Computed values

[r2SCAN meta-GGA] MoRh6Ga in P4/mmm: 450 nm reflectance = 72 %, 550 nm reflectance = 74 %, 633 nm reflectance = 69 %, 650 nm reflectance = 68 %
[r2SCAN meta-GGA] MgAg3Zn3 in P63/m, no. 176: 450 nm reflectance = 63 %, 550 nm reflectance = 65 %, 633 nm reflectance = 80 %, 650 nm reflectance = 82 %
[r2SCAN meta-GGA] La8PtCu2 in C2/m: 450 nm reflectance = 60 %, 550 nm reflectance = 68 %, 633 nm reflectance = 67 %, 650 nm reflectance = 67 %
[r2SCAN meta-GGA] VW5Mo6 in Immm, no. 71: 450 nm reflectance = 56 %, 550 nm reflectance = 55 %, 633 nm reflectance = 57 %, 650 nm reflectance = 58 %
[r2SCAN meta-GGA] SrCaAuSi3 in Fmmm, no. 69: 450 nm reflectance = 46 %, 550 nm reflectance = 43 %, 633 nm reflectance = 39 %, 650 nm reflectance = 38 %
[r2SCAN+rVV10] TiSbS4 in C2/m, no. 12: 450 nm reflectance = 26 %, 550 nm reflectance = 26 %, 633 nm reflectance = 30 %, 650 nm reflectance = 32 %
[r2SCAN+rVV10] SrEu2SbBr3 in P4/mmm, no. 123: 450 nm reflectance = 18 %, 550 nm reflectance = 20 %, 633 nm reflectance = 20 %, 650 nm reflectance = 20 %
[r2SCAN meta-GGA] AgPdSe3 in C2/m, no. 12: 450 nm reflectance = 38 %, 550 nm reflectance = 46 %, 633 nm reflectance = 51 %, 650 nm reflectance = 53 %
[r2SCAN meta-GGA] IrS2 in C2/m, no. 12: 450 nm reflectance = 43 %, 550 nm reflectance = 42 %, 633 nm reflectance = 38 %, 650 nm reflectance = 37 %
[r2SCAN meta-GGA] Y4Ru2Au in R-3m, no. 166: 450 nm reflectance = 49 %, 550 nm reflectance = 54 %, 633 nm reflectance = 60 %, 650 nm reflectance = 61 %
[r2SCAN meta-GGA] Y2MgAg5 in I4/mmm, no. 139: 450 nm reflectance = 56 %, 550 nm reflectance = 56 %, 633 nm reflectance = 59 %, 650 nm reflectance = 59 %
[r2SCAN meta-GGA] Y4MgGa12 in Im-3m, no. 229: 450 nm reflectance = 66 %, 550 nm reflectance = 69 %, 633 nm reflectance = 67 %, 650 nm reflectance = 65 %
[r2SCAN meta-GGA] Ta2Pd9Au in P4/mmm, no. 123: 450 nm reflectance = 60 %, 550 nm reflectance = 62 %, 633 nm reflectance = 64 %, 650 nm reflectance = 64 %
[r2SCAN meta-GGA] Zr2CP in P63/mmc, no. 194: 450 nm reflectance = 45 %, 550 nm reflectance = 40 %, 633 nm reflectance = 41 %, 650 nm reflectance = 42 %
[r2SCAN meta-GGA] BaMg2Zn4Al in R-3m, no. 166: 450 nm reflectance = 71 %, 550 nm reflectance = 72 %, 633 nm reflectance = 70 %, 650 nm reflectance = 70 %
[r2SCAN meta-GGA] Ag3Zn4 in P63/m, no. 176: 450 nm reflectance = 60 %, 550 nm reflectance = 65 %, 633 nm reflectance = 83 %, 650 nm reflectance = 84 %